With HSE06+SOC, we obtain for positive charge carriers (holes) in trigonal bismuth phosphate a thermopower at 300 K for a doping level of 1e+18 cm⁻³ of 713 μV K⁻¹, a thermopower at 300 K for a doping level of 1e+19 cm⁻³ of 514 μV K⁻¹, a thermopower at 300 K for a doping level of 1e+20 cm⁻³ of 316 μV K⁻¹ and a thermopower at 300 K for a doping level of 1e+21 cm⁻³ of 121 μV K⁻¹.